At the LDA level, Se₂S [No. 5] shows a unit cell volume (Z = 2) of 131.2 Å³.
At the r2SCAN level, Zn₂Be₂STe₃ [No. 25] shows a cell volume of 185.7 Å³, a number of formula units Z of 1 and a volume per atom of 23.22 Å³.
According to r2SCAN, ordered Ge₀.₅Si₀.₅O₂ [No. 4] has a cell volume of 173.3 Å³ and a number of atoms in the cell of 12.
At the r2SCAN level, MoWC [No. 160] shows a cell volume V (hexagonal axes) of 111.7 Å³, a number of atoms in the cell of 9 and a volume per atom of 12.41 Å³.
According to PET-OMat-S (machine-learned potential), In3GaN4 [P3m1] has a unit-cell volume of 120.1 Å³ and a number of atoms in the cell of 8.
According to PBE, ZrN [No. 194] has a volume of the unit cell (4 atoms) of 48.15 Å³.
At the MACE-MPA-0 (machine-learned potential) level, PbCaCd2O4 [P4/mmm] shows a conventional cell volume of 124.9 Å³ and a number of atoms in the cell of 8.
At the r2SCAN+D3(BJ) level, 3R-NbS2 [R3m] shows a volume of the conventional unit cell (hexagonal axes) of 175.0 Å³, a number of atoms in the cell of 9 and a volume per atom of 19.44 Å³.
At the SevenNet-l3i5 (machine-learned potential) level, Sc3TiBi2P2 [P3m1] shows a cell volume of 174.6 Å³, a number of formula units Z of 1 and a volume per atom of 21.83 Å³.
At the r2SCAN+D4 level, AlScTe₂Cl₂ [No. 156] shows a unit cell volume (6 atoms) of 181.3 Å³.
According to r2SCAN+D3(BJ)+SOC, Al4TeSeS2 [P3m1] has a volume of the unit cell of 197.8 Å³ and a number of formula units Z of 1.
At the PBEsol level, SnMgKCsS₄ [No. 23] shows a cell volume V (16 atoms) of 430.3 Å³ and a volume per atom of 26.90 Å³.